Simulation summary

When Rh3Sb in Pm-3m is calculated with HSE06, the computed bandgap energy is 0.0 eV. We ran HSE06 on BaMgZrSe4 in P4/nbm ((001) biaxial strain, ε = +1.6%) and found that its computed bandgap energy is 3.4 eV. When Ti2CuIn in I4/mmm is calculated with PBEsol, the computed bandgap energy is 0.0 eV. We ran LDA on Ta5Pd2 in I4/mmm (+1.6% biaxial strain in the (001) plane) and found that its computed bandgap energy is 0.0 eV.